Calculated properties

DFT-r2SCAN gives Ba2Ca(VO)2(PO4)4 (Pc) an electrons per atom (filled shells, Ba 5p) of 6.0, a band centre from the valence band top (filled shells, Ba 5p) of -10.09 eV, an electrons per atom (filled shells, V 3d) of 2.9, a band centre from the valence band top (filled shells, V 3d) of -3.90 eV, an electrons per atom (filled shells, P 3p) of 1.0 and a band centre from the valence band top (filled shells, P 3p) of -4.81 eV.